DFT results

crystal & symmetry & method & result \\
\hline
Bi2Sb2STe5 & Cm & DFT-LDA & unit-cell volume 617.8 Å³; number of formula units Z 2; volume per atom 30.89 Å³ \\
Ge7C3 & Imm2 & DFT-LDA & unit-cell volume (Z = 2) 301.3 Å³ \\
NbMoAs2 & P3m1 & DFT-LDA & volume of the unit cell (Z = 2) 130.3 Å³ \\
LuCo2BGe & I4mm & r2SCAN meta-GGA & unit cell volume (Z = 2) 127.7 Å³ \\
GeFe2O4 & Fd-3m & DFT (PBE) & conventional cell volume 604.1 Å³; number of atoms in the cell 56 \\
rocksalt rubidium fluoride & Fm-3m & PET-OMATPES (a learned potential that was trained on r2SCAN), at its own relaxed structure and not DFT's & volume of the conventional unit cell 179.1 Å³; number of atoms in the cell 8 \\
Si3C & P-4m2 & GFN1-xTB (tight binding) & conventional cell volume 64.14 Å³; number of atoms in the cell 4 \\
GaAlN2 & Pm & PET-OMat-S+D3(BJ) (machine-learned potential) & unit cell volume 106.2 Å³; number of formula units Z 3 \\
niobium monoselenide (NbSe) & C2/m & r2SCAN+rVV10 & conventional cell volume (56 atoms) 1076 Å³ \\
indium orthoniobate (InNbO4) & Pban & DFT (PBE) & cell volume V (Z = 2) 142.2 Å³ \\
Ca2LaP2 & R-3m & HSE06+D3(BJ) & cell volume (hexagonal axes) 459.1 Å³; number of atoms in the cell 15 \\
MgSc2TiO & P4/mmm & DFT (PBEsol) & conventional cell volume (Z = 1) 81.57 Å³ \\
B7P2As3Sb2 & R3m & PET-MAD-S 1.6 (machine-learned potential) & unit cell volume (hexagonal axes) 601.2 Å³; number of atoms in the cell 42; volume per atom 14.31 Å³ \\
CuIn2AsS2 & I-4m2 & r2SCAN meta-GGA & cell volume (12 atoms) 282.5 Å³ \\
lithium tetraselenophosphate (Li3PSe4) & Pmn21 & r2SCAN meta-GGA & unit cell volume 371.0 Å³; number of atoms in the cell 16; volume per atom 23.19 Å³ \\
MnFeOTe & P21/m & r2SCAN meta-GGA & unit cell volume 152.2 Å³; number of atoms in the cell 8 \\
Sc4AlN5 & Pmn21 & r2SCAN meta-GGA & unit cell volume 900.0 Å³; number of formula units Z 8 \\
dicesium trisulfide (Cs2S3) & Cmc21 & PET-OMat-S (machine-learned potential) & volume of the conventional unit cell (20 atoms) 739.4 Å³; volume per atom 36.97 Å³ \\
Ta4AlGa3B4 & Cm & SG4 & volume of the conventional unit cell 297.2 Å³; number of formula units Z 2; volume per atom 12.38 Å³ \\
caesium bismuth telluride (CsBi4Te6) & C2/m & r2SCAN+rVV10 & cell volume (Z = 8) 3260 Å³; volume per atom 37.05 Å³ \\
LaNi2PN & Cmcm & SevenNet-l3i5 (machine-learned potential) & unit-cell volume (20 atoms) 276.1 Å³ \\
SrNi2GaAl & I-4m2 & DFT (PBEsol) & unit cell volume 172.5 Å³; number of formula units Z 2 \\
Sb2SeTe2 & R3m & MACE-MPA-0+D3(BJ) (machine-learned potential) & volume of the unit cell (hexagonal axes, Z = 3) 442.5 Å³; volume per atom 29.50 Å³ \\
Ta6Cd3Ag & Amm2 & HSE06 hybrid DFT & unit cell volume (20 atoms) 376.6 Å³ \\
AcAs & Fm-3m & r2SCAN meta-GGA & volume of the unit cell 267.5 Å³; number of formula units Z 4 \\
Fe2NiPtB4 & Pm & DFT (PBEsol) & unit cell volume 67.21 Å³; number of atoms in the cell 8; volume per atom 8.402 Å³ \\
Ni3Sn & Fm-3m & WC & conventional cell volume (Z = 4) 200.7 Å³ \\
TaHfW2 & Fm-3m & vdW-DF2 & cell volume V (16 atoms) 300.2 Å³ \\
WHfO4 & Pmmm & DFT (PBEsol) & unit cell volume (Z = 2) 142.0 Å³ \\
VRhSn & F-43m & r2SCAN meta-GGA & cell volume 217.6 Å³; number of formula units Z 4; volume per atom 18.13 Å³ \\
TiTaNb3Te2Se6 & P63/mmc & DFT (PBEsol) & conventional cell volume (26 atoms) 538.7 Å³ \\
InAlSb2 & P3m1 & PET-OMat-S (machine-learned potential) & unit cell volume (4 atoms) 133.1 Å³; volume per atom 33.28 Å³ \\